Calculated properties

r2SCAN+U+rVV10 gives Bi2NiO5 (I4/mmm) a volume of 12 Å³ per atom.